Calculated properties

We ran r²SCAN+rVV10 on CsSrNbSe4 (P21/m) and found that its E_above_hull is 20 meV atom⁻¹, its atomization energy per atom is 4.40 eV/atom and its crystal density is 4.39 g cm⁻³. We ran DFT-PBEsol on MgZn4SeTe4 (R3m) (at 1 GPa) and found that its lowest Γ-point phonon frequency excluding acoustic modes (imaginary reported as negative) is 24.68 cm⁻¹.